First-principles data

PBE+D3(BJ) gives GePN3 [Amm2] a cell volume V of 118.6 Å³ and a number of formula units Z of 2.

r2SCAN+D3(BJ)-ATM gives Cs2Rb2BeAsP [R3m] a unit cell volume (hexagonal axes, 21 atoms) of 820.8 Å³.

r2SCAN+rVV10 predicts that (NH4)2InCl5·H2O [Pnma] has a unit cell volume of 963.7 Å³, a number of formula units Z of 4 and a volume per atom of 12.68 Å³.

MACE-MPA-0 (machine-learned potential) predicts that LaZrBi [P4/nmm] has a volume of the unit cell (6 atoms) of 176.2 Å³.

MACE-MPA-0 (machine-learned potential) gives Fe5Co3Ni2 [Cmmm] (remark: doubtful: it relaxed to a cell whose proportions differ from the given one's by over 8%) a unit cell volume of 234.0 Å³ and a number of formula units Z of 2.

PBEsol gives NaScZn4N4 [P2/m] a volume of the unit cell of 112.3 Å³ and a number of atoms in the cell of 10.

revPBE+D3 gives cubic dysprosium oxide a cell volume V (Z = 16) of 1195 Å³.

MACE-MPA-0 (machine-learned potential) predicts that NiPdSe2 [Pnnm] has a unit cell volume (Z = 2) of 140.0 Å³ and a volume per atom of 17.50 Å³.

r2SCAN+rVV10 predicts that Zr2Te3I [P63mc] has a unit cell volume (Z = 2) of 373.6 Å³.

HSE06 gives Li2SrGeSe4 [I-42m] a unit cell volume of 387.2 Å³ and a number of atoms in the cell of 16.

r2SCAN predicts that 1T-rhodium ditelluride has a volume of the unit cell (Z = 1) of 74.16 Å³.

LDA gives HfSiC2 [P63mc] a cell volume V (8 atoms) of 101.4 Å³.

r2SCAN gives In2AlNAs2 [I-4m2] a cell volume V of 261.4 Å³ and a number of atoms in the cell of 12.

LDA gives B3N2P [I-4m2] a unit-cell volume (Z = 2) of 90.01 Å³.

PBE predicts that Cd2ZnS3 [Imm2] has a unit cell volume of 286.1 Å³, a number of formula units Z of 2 and a volume per atom of 23.84 Å³.

HSE06+D3 predicts that kesterite Ag2ZnSnTe4 has a unit cell volume of 489.8 Å³ and a number of formula units Z of 2.

r2SCAN+rVV10 gives Ti2Mo2Se5Te3 [P3m1] a conventional cell volume of 280.5 Å³ and a number of formula units Z of 1.

r2SCAN gives Ba9Sn5Br16 [Pmn21] a unit cell volume of 2044 Å³ and a number of formula units Z of 2.

PBEsol gives Ta2Mo2CN [Pm] a unit cell volume of 76.80 Å³ and a number of atoms in the cell of 6.

rev-vdW-DF2 predicts that ZnCuW2S8 [C2] has a unit cell volume (Z = 2) of 507.3 Å³.

r2SCAN predicts that ScW [P4/nmm] has a unit cell volume (Z = 2) of 79.12 Å³.

r2SCAN predicts that Zn4InAlO7 [P63/mmc] has a unit cell volume (Z = 2) of 300.3 Å³.

PBEsol gives Pt2P3N [P21] a cell volume of 167.2 Å³ and a number of atoms in the cell of 12.

LDA predicts that B4 zinc oxide has a unit cell volume of 45.45 Å³ and a number of formula units Z of 2.